Computed values

MgHgZn2S4 (magnesium mercury zinc sulfide) in I-42m, sulfur-site nitrogen (N_S)
functional: r2SCAN with HSE06 band edges
remark: further charges may be stable
transition level (+3/+1) above Ev: 0.35 eV
transition level (+3/+1) below Ec: 2.33 eV
transition level (+1/-1) above Ev: 0.58 eV
transition level (+1/-1) below Ec: 2.09 eV

SrCuSF in P4/nmm, S on F's site
functional: r2SCAN with HSE06 band edges
remark: further charges may be stable
acceptor ionization energy (0/-1): 0.31 eV
acceptor level (0/-1) below Ec: 2.56 eV

AgAl3As2Se2 in P-4m2, As vacancy
functional: DD-RSH-CAM
remark: further charges may be stable
transition level (+1/-1) above Ev: 1.37 eV
transition level (+1/-1) below Ec: 1.07 eV
transition level (-1/-3) above Ev: 2.26 eV
transition level (-1/-3) below Ec: 0.19 eV

monoclinic SiAs, hydrogen interstitial (H_i)
functional: r2SCAN+rVV10 with HSE06 band edges
transition level (+1/-1) above Ev: 0.71 eV
transition level (+1/-1) below Ec: 0.82 eV

Ca11Al14O32 (calcium aluminum oxide) in C2, aluminum vacancy (V_Al), 2a site at (0, 0.74, 0)
functional: HSE06
donor level (+1/0) above Ev: 1.32 eV
donor ionization energy (+1/0): 3.57 eV
acceptor ionization energy (0/-1): 1.58 eV
acceptor level (0/-1) below Ec: 3.31 eV
transition level (-1/-3) above Ev: 3.16 eV
transition level (-1/-3) below Ec: 1.74 eV

sulvanite Cu3NbTe4 in P-43m, interstitial H
functional: DD-RSH-CAM
donor level (+1/0) above Ev: 0.65 eV
donor ionization energy (+1/0): 0.98 eV
acceptor ionization energy (0/-1): 0.80 eV
acceptor level (0/-1) below Ec: 0.83 eV

spinel Rh2ZnO4, hydrogen interstitial (H_i)
functional: r2SCAN with HSE06 band edges
donor level (+1/0) above Ev: 1.93 eV
donor ionization energy (+1/0): 0.97 eV
acceptor ionization energy (0/-1): 2.14 eV
acceptor level (0/-1) below Ec: 0.77 eV

HfI4 (hafnium iodide) in C2/c, native iodine interstitial (I_i)
functional: r2SCAN+rVV10 with HSE06 band edges
transition level (+1/-1) above Ev: 1.49 eV
transition level (+1/-1) below Ec: 1.37 eV

SnCd2SiP4 in I-4, tin-site aluminum (Al_Sn)
functional: r2SCAN with HSE06 band edges
donor level (+1/0) above Ev: 0.01 eV
donor ionization energy (+1/0): 1.94 eV
acceptor ionization energy (0/-1): 0.03 eV
acceptor level (0/-1) below Ec: 1.92 eV

Ba2GeP2 in P21/c, phosphorus-site oxygen (O_P), site multiplicity 4, Wyckoff letter e, coordinates 0.24 0.6 0.66
functional: HSE06
transition level (+1/-1) above Ev: 0.58 eV
transition level (+1/-1) below Ec: 0.36 eV

sinoite (Si2ON2), nitrogen-site hydrogen (H_N)
functional: r2SCAN with HSE06 band edges
remark: further charges may be stable
transition level (+2/0) above Ev: 1.99 eV
transition level (+2/0) below Ec: 4.62 eV
transition level (0/-2) above Ev: 5.00 eV
transition level (0/-2) below Ec: 1.60 eV

stannite ZnCu2SiS4 in I-42m, silicon vacancy (V_Si)
functional: HSE06
double donor level (+2/+1) above Ev: 0.27 eV
double donor level (+2/+1) below Ec: 2.27 eV
double acceptor level (-1/-2) above Ev: 1.21 eV
double acceptor level (-1/-2) below Ec: 1.33 eV
triple acceptor level (-2/-3) above Ev: 1.63 eV
triple acceptor level (-2/-3) below Ec: 0.91 eV

Cs4Mg3H10 (cesium magnesium hydride) in Cmce, magnesium-site iron (Fe_Mg), 4a site at (0, 0, 0)
functional: r2SCAN with HSE06 band edges
remark: further charges may be stable
donor level (+1/0) above Ev: 2.24 eV
donor ionization energy (+1/0): 2.03 eV

Na3AsS3 in P213, hydrogen interstitial (H_i)
functional: HSE06
donor level (+1/0) above Ev: 1.78 eV
donor ionization energy (+1/0): 1.65 eV
acceptor ionization energy (0/-1): 1.98 eV
acceptor level (0/-1) below Ec: 1.45 eV

Sc2MgS4 thiospinel, hydrogen interstitial (H_i)
functional: r2SCAN with HSE06 band edges
transition level (+1/-1) above Ev: 2.12 eV
transition level (+1/-1) below Ec: 0.51 eV

Bi3GaS6 in Cmc21, S on Bi's site, site 8b at 0.19 0.4 0.07
functional: r2SCAN+rVV10 with HSE06 band edges
remark: further charges may be stable
transition level (+1/-1) above Ev: 0.92 eV
transition level (+1/-1) below Ec: 1.22 eV

GaN (gallium nitride), scandium–iron defect pair (Sc_Ga–Fe_Ga)
functional: HSE06
donor level (+1/0) above Ev: 0.01 eV
donor ionization energy (+1/0): 3.18 eV
acceptor ionization energy (0/-1): 2.71 eV
acceptor level (0/-1) below Ec: 0.49 eV

chalcopyrite AlCuSe2, aluminum antisite on the selenium site (Al_Se)
functional: HSE06
donor level (+1/0) above Ev: 0.99 eV
donor ionization energy (+1/0): 1.29 eV
acceptor ionization energy (0/-1): 1.79 eV
acceptor level (0/-1) below Ec: 0.49 eV

Ga40O60 glass, gallium-site lanthanum (La_Ga), mean value for the sites sampled
functional: HSE06
remark: this method failed its lab check; a learned potential made the glass; the carrier often lies away from the defect
donor level (+1/0) above Ev: 0.92 eV
donor ionization energy (+1/0): 2.83 eV

MgTa2O6 (magnesium tantalum oxide) in Pbcn, native tantalum interstitial (Ta_i)
functional: DD-RSH-CAM
triple donor level (+3/+2) above Ev: 5.25 eV
triple donor level (+3/+2) below Ec: 1.88 eV

InNbO4 (indium niobium oxide) in C2/m, niobium vacancy (V_Nb)
functional: HSE06
acceptor ionization energy (0/-1): 2.07 eV
acceptor level (0/-1) below Ec: 2.98 eV
double acceptor level (-1/-2) above Ev: 2.75 eV
double acceptor level (-1/-2) below Ec: 2.31 eV

CdTe (cadmium telluride), arsenic–silver defect pair (As_Te–Ag_Cd)
functional: HSE06
remark: the host may rearrange around Ag_Cd–As_Te(0)
transition level (+2/0) above Ev: 0.24 eV
transition level (+2/0) below Ec: 1.28 eV
acceptor ionization energy (0/-1): 0.53 eV
acceptor level (0/-1) below Ec: 0.99 eV

molybdenite (MoS2) in P63/mmc, phosphorus–chlorine defect pair (P_S–Cl_S)
functional: r²SCAN
acceptor ionization energy (0/-1): 1.13 eV

half-Heusler RhZrSb, hydrogen interstitial (H_i)
functional: HSE06
transition level (+1/-1) above Ev: 0.98 eV
transition level (+1/-1) below Ec: 0.56 eV

Ca3Al2P4 (calcium aluminum phosphide) in C2/c, aluminum-site magnesium (Mg_Al)
functional: r2SCAN with HSE06 band edges
acceptor ionization energy (0/-1): 0.02 eV
acceptor level (0/-1) below Ec: 1.91 eV

MgBeSe2 in I-42d, N on Se's site
functional: r2SCAN with HSE06 band edges
remark: further charges may be stable
acceptor ionization energy (0/-1): 0.87 eV
acceptor level (0/-1) below Ec: 2.78 eV

ScBa2O3F in I4mm, fluorine antisite on the oxygen site (F_O), 2a site at (0, 0, 0.48)
functional: DD-RSH-CAM
transition level (+1/-1) above Ev: 5.58 eV
transition level (+1/-1) below Ec: 0.92 eV

Ba2Ge in Pnma, interstitial Ba
functional: HSE06
remark: further charges may be stable
double donor level (+2/+1) above Ev: 0.30 eV
double donor level (+2/+1) below Ec: 0.01 eV
donor level (+1/0) above Ev: 0.31 eV
donor ionization energy (+1/0): 0.00 eV

HgBeTe2 (mercury beryllium telluride) in I-42d, beryllium-site aluminum (Al_Be)
functional: DD-RSH-CAM
donor level (+1/0) above Ev: 2.11 eV
donor ionization energy (+1/0): 0.02 eV

θ-Al2O3 in C2/m, silicon–silicon defect pair (Si_Al–Si_Al)
functional: r²SCAN
transition level (+2/0) above Ev: 4.44 eV
transition level (0/-2) above Ev: 5.48 eV

Hf33.33O66.67 glass, hafnium-site cerium (Ce_Hf), mean value for the sites sampled
functional: r²SCAN
remark: the same calculation in HSE06 failed its lab check; a learned potential made the glass
donor level (+1/0) above Ev: 0.22 eV
acceptor ionization energy (0/-1): 2.83 eV

Cs2PdN12 in P21/c, nitrogen-site phosphorus (P_N), site multiplicity 4, Wyckoff letter e, coordinates 0.16 0.68 0.63
functional: r2SCAN with HSE06 band edges
remark: further charges may be stable
donor level (+1/0) above Ev: 0.91 eV
donor ionization energy (+1/0): 2.09 eV